Li3SrAlO4 (P-1)
functional: HSE06
computed band-gap energy: 6.28 eV